{"formula": "orthorhombic BaHgS2", "sg": "Pmc21", "case": "conduction-band electrons", "xc": "r2SCAN with spin–orbit coupling", "maximum PF/τ at 300 K [×10¹⁰ W/(m K² s)]": 2.8, "maximum PF/τ at 600 K [×10¹⁰ W/(m K² s)]": 6.8, "maximum PF/τ at 900 K [×10¹⁰ W/(m K² s)]": 11}
{"formula": "monoclinic TbCl2F", "sg": "C2/c", "case": "hole carriers", "xc": "r2SCAN with spin–orbit coupling", "maximum PF/τ at 300 K [×10¹⁰ W/(m K² s)]": 21, "maximum PF/τ at 600 K [×10¹⁰ W/(m K² s)]": 36, "maximum PF/τ at 900 K [×10¹⁰ W/(m K² s)]": 45}
{"formula": "Li2P2S6", "sg": "C2/m", "case": "holes", "xc": "HSE06 with spin–orbit coupling", "maximum PF/τ at 300 K [×10¹⁰ W/(m K² s)]": 15, "maximum PF/τ at 600 K [×10¹⁰ W/(m K² s)]": 35, "maximum PF/τ at 900 K [×10¹⁰ W/(m K² s)]": 47}
{"formula": "triclinic TeSe3O", "sg": "P1", "case": "hole carriers", "xc": "HSE06 with spin–orbit coupling", "maximum PF/τ at 300 K [×10¹⁰ W/(m K² s)]": 10, "maximum PF/τ at 600 K [×10¹⁰ W/(m K² s)]": 16, "maximum PF/τ at 900 K [×10¹⁰ W/(m K² s)]": 16}
{"formula": "rhombohedral BaGe7P12", "sg": "R-3", "case": "hole carriers", "xc": "HSE06 with spin–orbit coupling", "maximum PF/τ at 300 K [×10¹⁰ W/(m K² s)]": 12, "maximum PF/τ at 600 K [×10¹⁰ W/(m K² s)]": 30, "maximum PF/τ at 900 K [×10¹⁰ W/(m K² s)]": 41}
{"formula": "CuAuAl2O4", "sg": "P-6m2", "case": "holes", "xc": "HSE06 with spin–orbit coupling", "maximum PF/τ at 300 K [×10¹⁰ W/(m K² s)]": 29, "maximum PF/τ at 600 K [×10¹⁰ W/(m K² s)]": 55, "maximum PF/τ at 900 K [×10¹⁰ W/(m K² s)]": 80}
{"formula": "rhombohedral Al7S10", "sg": "R32", "case": "conduction-band electrons", "xc": "r2SCAN with spin–orbit coupling", "maximum PF/τ at 300 K [×10¹⁰ W/(m K² s)]": 9.3, "maximum PF/τ at 600 K [×10¹⁰ W/(m K² s)]": 15, "maximum PF/τ at 900 K [×10¹⁰ W/(m K² s)]": 17}
{"formula": "BaMg2Al2N4", "sg": "Cm", "case": "holes", "xc": "HSE06 with spin–orbit coupling", "peak relaxation-time-normalized power factor at 300 K with S at least 100 μV K⁻¹ in absolute value [×10¹⁰ W/(m K² s)]": 10}
{"formula": "Sr2Sn(Se4)(OH)6·6H2O", "sg": "P-1", "case": "holes", "xc": "r2SCAN with spin–orbit coupling", "remark": "The undoped crystal's own electrons and holes change the coefficient by 10 μV/K or more up to 10¹⁸ per cm³ at 600 K and up to 10¹⁹ at 900 K, and the second set's often at heavier doping and lower temperature too. Those values, of which some even have their sign reversed, hang on the gap, and on giving electrons and holes the same relaxation time. r2SCAN usually makes a gap too narrow. HSE06 gives these bands a gap of 1.45 eV", "maximum PF/τ at 300 K [×10¹⁰ W/(m K² s)]": 7.9, "maximum PF/τ at 600 K [×10¹⁰ W/(m K² s)]": 13, "maximum PF/τ at 900 K [×10¹⁰ W/(m K² s)]": 14}
{"formula": "orthorhombic Hg2CdS3", "sg": "Cmc21", "case": "hole carriers", "xc": "r2SCAN with spin–orbit coupling", "remark": "The undoped crystal's own electrons and holes change the coefficient by 10 μV/K or more up to 10¹⁸ per cm³ at 600 K and up to 10¹⁹ at 900 K, and the second set's often at heavier doping and lower temperature too. Those values, of which some even have their sign reversed, hang on the gap, and on giving electrons and holes the same relaxation time. r2SCAN usually makes a gap too narrow. HSE06 gives these bands a gap of 1.02 eV", "peak relaxation-time-normalized power factor at 300 K with S at least 100 μV K⁻¹ in absolute value [×10¹⁰ W/(m K² s)]": 8.9}
{"formula": "marcasite-type ruthenium diarsenide", "sg": "Pnnm", "case": "hole carriers", "xc": "r2SCAN with spin–orbit coupling", "remark": "The undoped crystal's own electrons and holes change the coefficient by 10 μV/K or more up to 10¹⁸ per cm³ at 600 K and up to 10²⁰ at 900 K, and the second set's often at heavier doping and lower temperature too. Those values hang on the gap, and on giving electrons and holes the same relaxation time. r2SCAN usually makes a gap too narrow. HSE06 gives these bands a gap of 0.97 eV", "maximum PF/τ at 300 K [×10¹⁰ W/(m K² s)]": 37, "maximum PF/τ at 600 K [×10¹⁰ W/(m K² s)]": 94, "maximum PF/τ at 900 K [×10¹⁰ W/(m K² s)]": 130}
{"formula": "tetragonal BaAg2SiSe4", "sg": "I-42m", "case": "conduction-band electrons", "xc": "HSE06 with spin–orbit coupling", "maximum PF/τ at 300 K [×10¹⁰ W/(m K² s)]": 1.8, "maximum PF/τ at 600 K [×10¹⁰ W/(m K² s)]": 5.1, "maximum PF/τ at 900 K [×10¹⁰ W/(m K² s)]": 9.3}
{"formula": "hexagonal lutetium scandium oxide (LuScO3)", "sg": "P63/mmc", "case": "conduction-band electrons", "xc": "HSE06 with spin–orbit coupling", "maximum PF/τ at 300 K [×10¹⁰ W/(m K² s)]": 19, "maximum PF/τ at 600 K [×10¹⁰ W/(m K² s)]": 39, "maximum PF/τ at 900 K [×10¹⁰ W/(m K² s)]": 57}
{"formula": "tetragonal strontium hydride bromide (SrHBr)", "sg": "P4/nmm", "case": "hole carriers", "xc": "r2SCAN with spin–orbit coupling", "peak relaxation-time-normalized power factor at 300 K with S at least 100 μV K⁻¹ in absolute value [×10¹⁰ W/(m K² s)]": 5.2}
{"formula": "LaInS3", "sg": "Pnma", "case": "electrons", "xc": "HSE06 with spin–orbit coupling", "maximum PF/τ at 300 K [×10¹⁰ W/(m K² s)]": 6.8, "maximum PF/τ at 600 K [×10¹⁰ W/(m K² s)]": 17, "maximum PF/τ at 900 K [×10¹⁰ W/(m K² s)]": 24}
{"formula": "KNbO3", "sg": "Amm2", "case": "electrons", "xc": "HSE06 with spin–orbit coupling", "maximum PF/τ at 300 K [×10¹⁰ W/(m K² s)]": 12, "maximum PF/τ at 600 K [×10¹⁰ W/(m K² s)]": 36, "maximum PF/τ at 900 K [×10¹⁰ W/(m K² s)]": 65}
{"formula": "monoclinic Ba2Pd(PO4)2", "sg": "C2/m", "case": "conduction-band electrons", "xc": "r2SCAN with spin–orbit coupling", "maximum PF/τ at 300 K [×10¹⁰ W/(m K² s)]": 18, "maximum PF/τ at 600 K [×10¹⁰ W/(m K² s)]": 24, "maximum PF/τ at 900 K [×10¹⁰ W/(m K² s)]": 28}
{"formula": "rhombohedral YScN2", "sg": "R-3m", "case": "hole carriers", "xc": "r2SCAN with spin–orbit coupling", "remark": "The undoped crystal's own electrons and holes change the coefficient by 10 μV/K or more up to 10¹⁹ per cm³ at 600 K and up to 10¹⁹ at 900 K, and the second set's often at heavier doping and lower temperature too. Those values, of which some even have their sign reversed, hang on the gap, and on giving electrons and holes the same relaxation time. r2SCAN usually makes a gap too narrow. HSE06 gives these bands a gap of 0.94 eV", "maximum PF/τ at 300 K [×10¹⁰ W/(m K² s)]": 10, "maximum PF/τ at 600 K [×10¹⁰ W/(m K² s)]": 30, "maximum PF/τ at 900 K [×10¹⁰ W/(m K² s)]": 61}
{"formula": "orthorhombic CaTi2O5", "sg": "Pmmn", "case": "conduction-band electrons", "xc": "r2SCAN with spin–orbit coupling", "maximum PF/τ at 300 K [×10¹⁰ W/(m K² s)]": 9.8, "maximum PF/τ at 600 K [×10¹⁰ W/(m K² s)]": 20, "maximum PF/τ at 900 K [×10¹⁰ W/(m K² s)]": 27}
{"formula": "SrBiF7", "sg": "P21/m", "case": "electrons", "xc": "HSE06 with spin–orbit coupling", "maximum PF/τ at 300 K [×10¹⁰ W/(m K² s)]": 3.7, "maximum PF/τ at 600 K [×10¹⁰ W/(m K² s)]": 9.4, "maximum PF/τ at 900 K [×10¹⁰ W/(m K² s)]": 14}
{"formula": "monoclinic K2NaBP2", "sg": "C2/m", "case": "conduction-band electrons", "xc": "HSE06 with spin–orbit coupling", "maximum PF/τ at 300 K [×10¹⁰ W/(m K² s)]": 13, "maximum PF/τ at 600 K [×10¹⁰ W/(m K² s)]": 24, "maximum PF/τ at 900 K [×10¹⁰ W/(m K² s)]": 29}
{"formula": "trigonal Li3TbBi2", "sg": "P-3m1", "case": "hole carriers", "xc": "HSE06 hybrid DFT", "maximum PF/τ at 300 K [×10¹⁰ W/(m K² s)]": 3.7, "maximum PF/τ at 600 K [×10¹⁰ W/(m K² s)]": 13, "maximum PF/τ at 900 K [×10¹⁰ W/(m K² s)]": 26}
{"formula": "rhombohedral Sc2SiS", "sg": "R-3m", "case": "conduction-band electrons", "xc": "HSE06 with spin–orbit coupling", "maximum PF/τ at 300 K [×10¹⁰ W/(m K² s)]": 0.77, "maximum PF/τ at 600 K [×10¹⁰ W/(m K² s)]": 2.8, "maximum PF/τ at 900 K [×10¹⁰ W/(m K² s)]": 6.0}
{"formula": "monoclinic Ag2CdSnTe3S", "sg": "Cm", "case": "conduction-band electrons", "xc": "HSE06 with spin–orbit coupling", "maximum PF/τ at 300 K [×10¹⁰ W/(m K² s)]": 2.7, "maximum PF/τ at 600 K [×10¹⁰ W/(m K² s)]": 9.5, "maximum PF/τ at 900 K [×10¹⁰ W/(m K² s)]": 18}